Computed values

Formula & Space group & Theory & Result \\
\hline
SnTi$_2$ZrSe$_8$ & C2/m, no. 12 & rVV10 & conventional cell volume (24 atoms) 595.1 Å³ \\
Mn$_5$P & Cmmm, no. 65 & r2SCAN & conventional cell volume 159.8 Å³; number of formula units Z 2 \\
Rb6Si2O7 & P21/c & r2SCAN & conventional cell volume 573.0 Å³; number of formula units Z 2 \\
Mg$_3$CaC$_6$ & Pm, no. 6 & PBEsol & conventional cell volume (10 atoms) 135.0 Å³; volume per atom 13.50 Å³ \\
Zn$_3$V & Pm$\bar{3}$m, no. 221 & SevenNet-0 (machine-learned potential) & conventional cell volume (4 atoms) 56.33 Å³ \\
ZnBeS$_2$ & Pmn2$_1$, no. 31 & PBEsol & conventional cell volume (Z = 2) 132.4 Å³ \\
Zn2Y6Ga3Si & I4mm & r2SCAN & conventional cell volume (Z = 2) 538.3 Å³ \\
Ca2ThSn2As4 & P-3m1 & r²SCAN+rVV10 & conventional cell volume (Z = 1) 238.2 Å³; volume per atom 26.47 Å³ \\
LaSc5SiSe3S2 & Cm & PET-OMat-S (machine-learned potential) & conventional cell volume (24 atoms) 507.2 Å³ \\
B3As2P & Imm2 & HSE06+D3 & conventional cell volume 150.1 Å³; number of atoms in the cell 12 \\
ZrHf$_4$N$_5$ & Immm, no. 71 & PET-MAD-S 1.6 (machine-learned potential) & conventional cell volume 234.7 Å³; number of formula units Z 2 \\
TaMg$_5$O$_3$N$_3$ & C2/m, no. 12 & r²SCAN+rVV10 & conventional cell volume (48 atoms) 472.3 Å³ \\
C$_{28}$H$_{16}$N$_4$O$_2$S$_2$ & P$\bar{1}$, no. 2 & r²SCAN+rVV10 & conventional cell volume 545.5 Å³; number of formula units Z 1; volume per atom 10.49 Å³ \\
MoWV$_2$ & Fm$\bar{3}$m, no. 225 & r2SCAN & conventional cell volume (16 atoms) 229.5 Å³ \\
Zn$_8$SeTe$_7$ & P3m1, no. 156 & Stillinger-Weber (force field) & conventional cell volume (16 atoms) 442.0 Å³ \\
SrCu4O3 & Pmma & r2SCAN & conventional cell volume (Z = 10) 1021 Å³ \\
InAlF$_4$ & C2/c, no. 15 & PBEsol & conventional cell volume 323.4 Å³; number of atoms in the cell 24 \\
In7Pa3O18 & P-1 & r2SCAN & conventional cell volume (Z = 1) 367.6 Å³ \\
Zn$_2$Pt$_2$Ca$_2$SrP$_4$ & P$\bar{3}$m1, no. 164 & r2SCAN & conventional cell volume (11 atoms) 221.5 Å³; volume per atom 20.14 Å³ \\
C$_5$H$_3$Cl$_2$N & Fmm2, no. 42 & PET-MAD-S 1.6+D3(BJ) (machine-learned potential) & conventional cell volume 606.4 Å³; number of atoms in the cell 44; volume per atom 13.78 Å³ \\
β-MoB & Cmcm & PBEsol & conventional cell volume 81.32 Å³; number of atoms in the cell 8 \\
Nb2O5 & Pmmn & r²SCAN+rVV10 & conventional cell volume (14 atoms) 195.0 Å³ \\
In$_2$Ge$_5$ & R$\bar{3}$m, no. 166 & r2SCAN & conventional cell volume (hexagonal axes, Z = 3) 457.4 Å³ \\
Cd2HgS2Te & Imm2 & LDA & conventional cell volume (12 atoms) 317.5 Å³ \\